First-principles data

* CuMn4GaSe8 [F-43m]: r²SCAN shortest Cu–Se bond length 2.39 Å, shortest Ga–Se bond length 2.44 Å, shortest Mn–Se bond length 2.56 Å
* C13H17ClN2O3S [P-1]: r²SCAN+rVV10 shortest C–Cl bond length 1.82 Å
* Mo₂V₇W₂ [C2/m]: r²SCAN shortest V–Mo bond length 2.57 Å, shortest V–W bond length 2.61 Å, minimum V–V interatomic distance 2.63 Å
* Ba3Sn4 [P42/mnm]: r²SCAN minimum Sn–Sn interatomic distance 2.96 Å, shortest Ba–Sn bond length 3.49 Å
* CaPdAu [Imma]: r²SCAN shortest Pd–Au bond length 2.76 Å, shortest Ca–Pd bond length 3.21 Å
* BaLa₂O₇Sc₂ [P4₂/mnm]: r²SCAN shortest Sc–O bond length 2.06 Å, shortest La–O bond length 2.33 Å, shortest Ba–O bond length 2.78 Å
* C₇H₅MnNO₅ [P2₁/c]: r²SCAN+rVV10 shortest H–O bond length 0.98 Å, shortest H–C bond length 1.08 Å, shortest C–O bond length 1.25 Å, shortest N–C bond length 1.34 Å, minimum C–C interatomic distance 1.38 Å, shortest Mn–O bond length 2.13 Å
* Sc3Ag2Ga3 [Cmcm]: r²SCAN minimum Ga–Ga interatomic distance 2.46 Å, shortest Ag–Ga bond length 2.55 Å, shortest Sc–Ga bond length 2.83 Å
* SbSc₅Se₅ [C2/m]: r²SCAN shortest Sc–Se bond length 2.68 Å, shortest Sc–Sb bond length 2.77 Å
* face-centered cubic Pb: r²SCAN minimum Pb–Pb interatomic distance 3.53 Å
* La2B8O15 [P2/c]: r²SCAN shortest B–O bond length 1.41 Å, shortest La–O bond length 2.32 Å
* Cu₃O₄Sn [I4̄2m]: r²SCAN+U shortest Sn–O bond length 1.97 Å, shortest Cu–O bond length 2.00 Å
* CoGeIrTi [I4̄m2]: r²SCAN shortest Co–Ge bond length 2.63 Å, shortest Ti–Co bond length 2.63 Å, shortest Ti–Ir bond length 2.63 Å
* Y4ScTe5 [I4/m]: r²SCAN+rVV10 shortest Sc–Te bond length 2.94 Å, shortest Y–Te bond length 3.05 Å
* Sc4C2Sb [Cmcm]: r²SCAN shortest Sc–C bond length 2.26 Å, shortest Sc–Sb bond length 2.88 Å
* AcRb₃Se₆Y₂ [C2/m]: r²SCAN+rVV10 shortest Y–Se bond length 2.90 Å, shortest Ac–Se bond length 3.08 Å, shortest Rb–Se bond length 3.34 Å
* ordered Mg₀.₅Cd₀.₅ [Pmma]: r²SCAN shortest Mg–Cd bond length 3.04 Å
* CeLi₂S₃ [C2/c]: r²SCAN shortest Ce–S bond length 2.69 Å, shortest Li–S bond length 2.69 Å
* Au₃CsNa₂Sb₂ [R3̄m]: r²SCAN+rVV10 shortest Au–Sb bond length 2.69 Å, minimum Na–Na interatomic distance 3.29 Å, shortest Cs–Sb bond length 3.77 Å
* Al₂Mn₃Si₃ [P1̄]: r²SCAN shortest Mn–Si bond length 2.29 Å, shortest Mn–Al bond length 2.40 Å
* Dy₂Li₃Se₆Tb [C2/m]: r²SCAN shortest Li–Se bond length 2.84 Å, shortest Dy–Se bond length 2.85 Å, shortest Tb–Se bond length 2.86 Å
* La₄P₂Sb [Cmcm]: r²SCAN+rVV10 shortest La–P bond length 2.88 Å, shortest La–Sb bond length 3.20 Å
* CuIrNiSr [R3m]: r²SCAN shortest Ni–Ir bond length 2.43 Å, shortest Ir–Cu bond length 2.46 Å, shortest Sr–Ni bond length 2.87 Å
* Cl₅FeMg [C2/c]: r²SCAN+U+rVV10 shortest Fe–Cl bond length 2.21 Å, shortest Mg–Cl bond length 2.41 Å
* SiWZr [Pnma]: r²SCAN shortest W–Si bond length 2.53 Å, shortest Zr–Si bond length 2.74 Å
* GaNb [I4₁/amd]: r²SCAN minimum Ga–Ga interatomic distance 2.43 Å, shortest Nb–Ga bond length 2.63 Å
* Fe7Al2 [P-3m1]: r²SCAN minimum Fe–Fe interatomic distance 2.39 Å, shortest Fe–Al bond length 2.50 Å
* BaCm(PO4)2 [C2/c]: r²SCAN shortest P–O bond length 1.53 Å, closest curium–oxygen separation 2.33 Å, shortest Ba–O bond length 2.77 Å
* MoTa₂Ti [Immm]: r²SCAN shortest Ta–Mo bond length 2.69 Å, shortest Ti–Mo bond length 2.82 Å
* V2RuRh [C2/m]: r²SCAN minimum V–V interatomic distance 2.49 Å, shortest V–Rh bond length 2.60 Å, shortest V–Ru bond length 2.61 Å
* C₂₀H₁₃F₃N₂O₂ [P1̄]: r²SCAN+rVV10 shortest C–H bond length 1.08 Å, shortest C–O bond length 1.22 Å, shortest O–N bond length 1.26 Å, minimum N–N interatomic distance 1.28 Å, shortest C–F bond length 1.34 Å, minimum C–C interatomic distance 1.38 Å
* C₃H₃BrN₂ [P2₁/c]: r²SCAN+rVV10 shortest H–N bond length 1.05 Å, shortest C–H bond length 1.08 Å, shortest C–N bond length 1.33 Å, shortest C–Br bond length 1.88 Å